Compound & Symmetry & Case & Method & Result \\
\hline
KAlSi & F-43m & - & PBEsol+D3(BJ) & hole effective mass (harmonic mean over directions) 0.151 m_e \\
tetragonal GaAl$_2$Sb$_2$As & I-4m2 & - & DFT (PBE) & formation energy -0.2 eV per atom \\
hexagonal Ni$_6$BP$_2$ & P-6 & - & r2SCAN meta-GGA & formation energy -0.4 eV per atom \\
CuAu(SeO3)2 & P21/c & - & r2SCAN meta-GGA & formation energy -0.6 eV per atom \\
tetragonal NbZnAl$_2$ & P4/mmm & - & r2SCAN meta-GGA & theoretical density 5.76 g cm⁻³; decomposition energy ΔE$_d$ (compound minus competing phases) 69 meV atom⁻¹; cohesive energy per atom 4.11 eV per atom; Fermi-level density of states 0.37 per eV per atom \\
orthorhombic Y$_2$Bi$_4$O$_9$ & C222 & - & r2SCAN meta-GGA & formation energy -2.1 eV per atom \\
orthorhombic Sn$_3$WO$_8$ & Immm & - & DFT (PBEsol) & formation energy -1.8 eV per atom \\
MnGa2Se4 & I-42m & - & r2SCAN meta-GGA & formation energy -0.8 eV per atom \\
(110) cubic RhPdCuSn surface & F-43m & - & PET-MAD & ΔE$_{ads}$ of undissociated CH$_4$ (relaxed and computed with an ML potential) -0.07 eV; MLIP energy of adjacent coadsorbed CH$_4$ fragments (MLIP-relaxed structures) 0.31 eV \\
monoclinic CsAs$_4$O$_6$F & C2/m & - & HSE06+D3 & decomposition energy ΔE$_d$ (compound minus competing phases) 3 meV atom⁻¹ \\
ThH2I2 & P-3m1, no. 164 & - & r2SCAN+D4 & atomic volume 23 Å³ per atom \\
monoclinic Cu$_2$HfTe$_3$ & C2/m & - & r2SCAN+rVV10 & formation energy -0.5 eV per atom \\
magnesite (magnesium carbonate) & R-3c & +1% isotropic strain within the (0001) plane & PET-MAD-S 1.6 (machine-learned potential) & E(ε) − E(0) 1.641 meV atom⁻¹; mean in-plane stress σ$_∥$ (positive = tensile) 2.796 GPa \\
trigonal BiGeAsO$_6$ & P312 & - & HSE06 with spin-orbit coupling & E$_g$,dir − E$_g$ (HSE06+SOC) 0.02 eV; SOC-induced band gap narrowing (HSE06) 0.82 eV \\
tetragonal lutetium oxide chloride & P4/nmm & - & r2SCAN meta-GGA & theoretical density 7.77 g cm⁻³; decomposition energy ΔE$_d$ (compound minus competing phases) 69 meV atom⁻¹; cohesive energy per atom 6.10 eV per atom \\
chalcopyrite ZnGeAs2 & I-42d & - & r2SCAN+rVV10 & min ω$_{opt}$(Γ) 73 1/cm; frequency of the highest optical mode at the Γ point (LO–TO splitting included) 286 1/cm \\
Zr6OsSb2 & P-62m & - & r2SCAN meta-GGA & phonon-limited resistivity at 300 K along the most conductive direction (r2SCAN) 74.35 μΩ·cm; maximum-to-minimum directional resistivity ratio from the r²SCAN functional 4.22; electrical resistivity due to phonon scattering at 77 K, calculated with Ziman's formula and the r2SCAN functional 32.25 μΩ·cm; phonon-limited (1/ρ)(dρ/dT) at T = 300 K from r2SCAN 0.34 % per K; τ$_{Drude}$ (300 K, r2SCAN) 3.4 fs; ħω_p (r²SCAN) 3.07 eV \\
hexagonal PtTe & P-6m2 & - & r2SCAN meta-GGA & basal-plane resistivity scaling figure of merit (ρ$_{0λ}$) 18.51 10⁻¹⁶ Ω m²; bulk resistivity × MFP, c direction 6.619 10⁻¹⁶ Ω m² \\
rhombohedral TlYTe$_2$ & R-3m & - & DD-RSH-CAM with spin-orbit coupling & calculated bandgap energy 0.9 eV \\
rhombohedral InGaSSe & R3m & - & DFT-LDA & electron effective mass 0.11 m_e \\
GaZrS3 & P3m1 & temperature: 300, mass of: Ga, mass: 116.6 & Boltzmann equation in r2SCAN+rVV10, with Ga's mass set to 116.6 & average lattice thermal conductivity at 300 K (BTE, r2SCAN) with the atomic mass of one element changed 11.39 W/m·K; r2SCAN Boltzmann-transport lattice thermal conductivity κ$_l$ along the best-conducting direction at 300 K after mass substitution on one element 16.67 W/m·K; lattice thermal conductivity along the least conductive direction at 300 K (BTE, r2SCAN, one element's atomic mass modified) 0.84 W/m·K; ratio of maximum to minimum directional lattice thermal conductivity at 300 K from the Boltzmann transport equation with r2SCAN and an altered atomic mass for one element 19.85; direction-averaged κ$_L$ at 300 K without isotope scattering (r2SCAN phonon BTE, modified atomic mass for one element) 11.93 W/m·K; mean relative phonon linewidth at 300 K (BTE, r2SCAN, one element's mass changed) 2.4 % \\
(100) tetragonal CsK$_2$BN$_2$ surface & I4/mmm & - & r2SCAN+rVV10 & surface energy σ 0.5 J/m2 \\
TiSeS & P3m1 & - & HSE06+D3 & magnetic moment per atom 0.0 μ_B/atom \\
Na3Ag2Te2I & R-3m & - & r2SCAN+rVV10 & theoretical density 4.98 g cm⁻³; cohesive energy per atom 2.83 eV per atom \\